DFT results

Within mBEEF, PbTiTeO6 (P-6c2) is found to have a cell volume of 256.4 Å³, a number of formula units Z of 2 and a volume per atom of 14.25 Å³.

Within MS2, InAl2NAs2 (I-4m2) is found to have a cell volume of 228.0 Å³ and a number of atoms in the cell of 12.

Within PBEsol, ordered Hf0.5Ti0.5Si (Cmmm, No. 65) is found to have a cell volume of 124.7 Å³, a number of atoms in the cell of 8 and a volume per atom of 15.59 Å³.

TiTaRu2 (P4/mmm, No. 123) was studied in PBE, where its cell volume (Z = 1) equals 61.10 Å³.

Hg2BeTe3 (P3m1, No. 156) was studied in PBE+D3(BJ), where its cell volume (6 atoms) equals 182.0 Å³.

KCl3 (R-3m) was studied in PBEsol, where its cell volume (hexagonal axes) equals 460.3 Å³ and its number of atoms in the cell equals 12.

AgAu8 (I4/mmm, No. 139) was studied in r2SCAN, where its cell volume (Z = 2) equals 314.8 Å³.

CuMn(CO3)2 (P-1, No. 2) was studied in r2SCAN+U, where its cell volume (Z = 1) equals 98.50 Å³.

Within MACE-MPA-0 (machine-learned potential), BaPt2Zn2 (I4/mmm) is found to have a cell volume (Z = 2) of 215.4 Å³ and a volume per atom of 21.54 Å³.

La2AlSi2 (Immm) was studied in PBEsol, where its cell volume (10 atoms) equals 226.9 Å³.

Within r2SCAN, Nb2Ru2Ir (I4/mmm, No. 139) is found to have a cell volume (10 atoms) of 154.3 Å³ and a volume per atom of 15.43 Å³.

CaAgAs (P63/mmc) was studied in CHGNet 0.3.0 (machine-learned potential), where its cell volume equals 136.6 Å³ and its number of formula units Z equals 2.

Ag6BiSbS8 (P-42m, No. 111) was studied in r2SCAN+rVV10, where its cell volume equals 386.9 Å³ and its number of formula units Z equals 1.

Within SevenNet-l3i5 (machine-learned potential), Hf4Co3Au (Pm, No. 6) is found to have a cell volume of 136.9 Å³, a number of formula units Z of 1 and a volume per atom of 17.11 Å³.

Within r2SCAN+rVV10, TlAgCeBr6 (P-31c) is found to have a cell volume of 624.1 Å³ and a number of formula units Z of 2.

Ag3CuAl8 (C222, No. 21) was studied in RPBE, where its cell volume (24 atoms) equals 424.0 Å³ and its volume per atom equals 17.67 Å³.